DFT results

Rb2WO4 in Fd-3m, cubic was studied in GGA-PBEsol, where its conventional cell volume (Z = 8) equals 1088 Å³.

Cr3Sb in Pm-3n was studied in r²SCAN, where its cell volume V (8 atoms) equals 137.0 Å³.

BaSrNI in R3m, rhombohedral was studied in GGA-PBEsol, where its unit cell volume (hexagonal axes, 12 atoms) equals 342.1 Å³.

SrLaPd6Au4 in Immm, orthorhombic was studied in HSE, where its unit-cell volume equals 472.8 Å³ and its number of atoms in the cell equals 24.